DFT results

When monoclinic C4Hf6Pt (C2/m) is calculated with r²SCAN+rVV10, the magnetic moment is 0.00 μB/formula unit.
When orthorhombic CoMnO4 (Imma) is calculated with GGA-PBEsol (remark: another spin order may be lower), the magnetic moment is 3.98 μB/formula unit.
We ran r²SCAN on cubic AlCuS2 (F-43m) and found that its magnetic moment is 0.00 μB/formula unit.
We ran r²SCAN+rVV10 on trigonal Se3Si2 (P-3) and found that its magnetic moment is 0.00 μB/formula unit.
When hexagonal Cu3Na2Sb3Sr (P6_3/mcm) is calculated with r²SCAN+rVV10, the magnetic moment is 0.00 μB/formula unit.
We ran r²SCAN on trigonal As2EuZn2 (P-3m1) and found that its magnetic moment is 6.99 μB/formula unit.
When cubic Fe4ScTi (F-43m) is calculated with PBEsol+SOC (remark: doubtful), the magnetic moment is 6.01 μB/formula unit.
When monoclinic Cs2Se5Sn2 (C2/c) is calculated with r²SCAN+rVV10, the magnetic moment is 0.00 μB/formula unit.
We ran HSE12s on orthorhombic F7KMn2 (Cmmm) (remark: another spin order may be lower) and found that its magnetic moment is 8.0 μB/formula unit.
We ran r²SCAN+rVV10 on monoclinic Co2O3 (C2/m) and found that its magnetic moment is 0.00 μB/formula unit.
We ran HSE on trigonal HfSe3TeV (P3m1) (remark: another spin order may be lower) and found that its magnetic moment is 1.45 μB/formula unit.
We ran r²SCAN on MgFe2Ni3Sb3 (I-4m2) and found that its magnetic moment is 0.00 μB/formula unit.
When orthorhombic Au2CsNa (Pnma) is calculated with r²SCAN, the magnetic moment is 0.00 μB/formula unit.
We ran r²SCAN+rVV10 on monoclinic SSn4Te3 (P2/c) and found that its magnetic moment is 0.00 μB/formula unit.
When pyrite FeS2 (Pa-3) is calculated with GGA-PBEsol, the magnetic moment is 0.00 μB/formula unit.
When NiGa4Al5 (P4/mmm) is calculated with r²SCAN, the magnetic moment is 0.00 μB/formula unit.
We ran r²SCAN+U on monoclinic O8P2RaU (C2/c) and found that its magnetic moment is 2.00 μB/formula unit.
When L12 Pd3V is calculated with HISS (remark: not the ground state; doubtful), the magnetic moment is 3.16 μB/formula unit.
We ran r²SCAN on orthorhombic InSb (Cmcm) and found that its magnetic moment is 0.00 μB/formula unit.
When monoclinic Cr7Te8 (C2/m) is calculated with HSE, the magnetic moment is 26.00 μB/formula unit.
We ran r²SCAN+rVV10 on hexagonal HLi (P6_3/mmc) and found that its magnetic moment is 0.00 μB/formula unit.
When orthorhombic RuSi3W2Zr3 (Amm2) is calculated with DFT-LDA, the magnetic moment is 0.00 μB/formula unit.
We ran PBE0 on tetragonal Ba16Hf7O32Zr (P4/mmm) and found that its magnetic moment is 0.00 μB/formula unit.
When tetragonal Eu2MoO6 (I-42m) is calculated with r²SCAN (remark: the magnetic order is undecided), the magnetic moment is 12.00 μB/formula unit.
When trigonal C3Hf2U (P-3m1) is calculated with r²SCAN, the magnetic moment is 0.00 μB/formula unit.
When trigonal ReS6Se2W3 (P3m1) is calculated with GGA-PBE (remark: another spin order may be lower), the magnetic moment is 0.51 μB/formula unit.
When monoclinic Co2Mn4Pt3 (C2/m) is calculated with r²SCAN (remark: another spin order may be lower), the magnetic moment is 18.66 μB/formula unit.
We ran WC on monoclinic NbSe5V (Cm) (remark: another spin order may be lower) and found that its magnetic moment is 0.78 μB/formula unit.
We ran r²SCAN+rVV10 on tetragonal CuI2Tl (I4/mcm) and found that its magnetic moment is 0.00 μB/formula unit.
When Li2Ca (Fd-3m) is calculated with r²SCAN, the magnetic moment is 0.00 μB/formula unit.
We ran HSE on TaTi2CN2 (Cm) (remark: another spin order may be lower) and found that its magnetic moment is 2.31 μB/formula unit.
We ran TPSS on Ta3Cr3C2N4 (P3m1) (remark: another spin order may be lower) and found that its magnetic moment is 6.72 μB/formula unit.